LaOSe (space group No. 142) by r2SCAN+rVV10 -> unit cell volume (48 atoms) 995.5 Å³
CsH₂N (space group No. 8) by DFT (PBEsol) -> cell volume (Z = 2) 144.7 Å³
Lu4Zr3O12 (space group P-1) by r2SCAN meta-GGA -> volume of the conventional unit cell (19 atoms) 241.9 Å³
LiHf₂Mn₃P₃ (space group No. 38) by DFT (PBEsol) -> cell volume V 237.2 Å³, number of formula units Z 2, volume per atom 13.18 Å³
Ca₂IrPd₃Ge₄ (space group No. 115) by r2SCAN meta-GGA -> volume of the conventional unit cell 183.8 Å³, number of formula units Z 1
Cd₅OS₄ (space group No. 36) by HSE06+D3 -> unit cell volume (40 atoms) 897.6 Å³
InB₇N₈ (space group No. 35) by rev-vdW-DF2 -> cell volume (32 atoms) 312.7 Å³
cubic antiperovskite Sr₃NBi by DFT (PBEsol) -> unit cell volume 139.0 Å³, number of formula units Z 1
BaPb3SbSe2Br (space group Immm) by DFT (PBEsol) -> unit cell volume (Z = 2) 519.7 Å³, volume per atom 32.48 Å³
ordered Si₀.₅Sn₀.₅ (space group No. 8) by DFT (PBEsol) -> unit cell volume 427.8 Å³, number of atoms in the cell 16
Al₂NP (space group No. 187) by rVV10 -> unit cell volume 70.51 Å³, number of atoms in the cell 4, volume per atom 17.63 Å³
Ru₄Co₅ (space group No. 139) by r2SCAN meta-GGA -> cell volume 220.5 Å³, number of formula units Z 2
NbV₃O₁₀ (space group No. 6) by rVV10 -> cell volume (14 atoms) 182.8 Å³, volume per atom 13.06 Å³
Ti₃GaC (space group No. 221) by DFT (PBEsol) -> volume of the unit cell 69.86 Å³, number of atoms in the cell 5
AcAgSO₆ (space group No. 149) by DFT (PBEsol) -> unit cell volume (9 atoms) 117.2 Å³
Ta₅Mo (space group No. 65) by EAM (force field) -> cell volume 210.7 Å³, number of atoms in the cell 12, volume per atom 17.55 Å³